First-principles data

According to r²SCAN, orthorhombic SrLuCuS<sub>3</sub> [Cmcm] has a total magnetic moment of 0.00 μB/formula unit. According to PBEsol, tetragonal Dy<sub>2</sub>ScS<sub>3</sub> [I4/mmm] (remark: 4f moments left out) has a total magnetic moment of 0.00 μB/formula unit. At the r2SCAN+rVV10 level, triclinic Sc<sub>10</sub>O<sub>6</sub>Se<sub>9</sub> [P-1] shows a total magnetic moment of 0.00 μB/formula unit. According to HSE06+D3, ZrC2O5 [P-1] has a total magnetic moment of 0.00 μB/formula unit. According to r2SCAN+rVV10, orthorhombic Na<sub>4</sub>CuAgSb<sub>2</sub> [Pmma] has a total magnetic moment of 0.00 μB/formula unit. At the SOGGA level, hexagonal VNiSi [P-62m] (remark: not the ground state) shows a total magnetic moment of 0.50 μB/formula unit. According to r²SCAN, Sr4P3 [I-43d] has a total magnetic moment of 0.00 μB/formula unit. According to HSE03, MgNi3F8 [R-3m] has a total magnetic moment of 6.0 μB/formula unit. At the revPBE0 level, Ag2FeCuP2O8 [P-4] (remark: doubtful: it relaxed to a cell whose proportions differ from the given one's by over 8%; another spin order may be lower) shows a total magnetic moment of 5.00 μB/formula unit. According to r²SCAN, tetragonal W<sub>3</sub>Ge<sub>4</sub> [I4/mmm] has a total magnetic moment of 0.00 μB/formula unit. According to r2SCAN+rVV10, PtHg2Cl7 [P-1] has a total magnetic moment of 0.00 μB/formula unit. At the LDA+SOC level, PuZn2 [Fd-3m] (remark: other calculations of this phase find no net moment) shows a total magnetic moment of 4.67 μB/formula unit. At the HSEsol level, trigonal Cs<sub>17</sub>Pr<sub>18</sub>CuS<sub>36</sub> [P3m1] (remark: 4f moments left out) shows a total magnetic moment of 0.00 μB/formula unit. According to r²SCAN, orthorhombic TaMo<sub>2</sub>B<sub>2</sub> [Cmmm] has a total magnetic moment of 0.00 μB/formula unit. According to LDA, orthorhombic Zr<sub>2</sub>Ta<sub>2</sub>CoIrSi<sub>4</sub> [C222] (remark: another spin order may be lower) has a total magnetic moment of 0.66 μB/formula unit. According to r2SCAN+rVV10, orthorhombic SrBeI<sub>4</sub> [Pnna] has a total magnetic moment of 0.00 μB/formula unit. According to HSE06, orthorhombic TiVO<sub>4</sub> [C222<sub>1</sub>] has a total magnetic moment of 1.00 μB/formula unit. According to r²SCAN, BaCdGeTe4 [Ama2] has a total magnetic moment of 0.00 μB/formula unit. According to HSE06, orthorhombic VZn<sub>3</sub> [Cmcm] (remark: another spin order may be lower) has a total magnetic moment of 1.46 μB/formula unit. According to PBEsol+U, rhombohedral Ca<sub>3</sub>NiMnO<sub>6</sub> [R-3c] (remark: not the ground state) has a total magnetic moment of 5.00 μB/formula unit. According to HSE06, monoclinic AmI<sub>2</sub> [P2<sub>1</sub>/c] has a total magnetic moment of 7.00 μB/formula unit. At the r²SCAN level, tetragonal Cu<sub>4</sub>Al<sub>7</sub> [I4/mmm] shows a total magnetic moment of 0.00 μB/formula unit. At the WC level, rhombohedral NiFe [R-3m] shows a total magnetic moment of 2.89 μB/formula unit. According to r²SCAN, rhombohedral Li<sub>2</sub>ZnMo<sub>2</sub>N<sub>4</sub> [R3m] has a total magnetic moment of 0.00 μB/formula unit.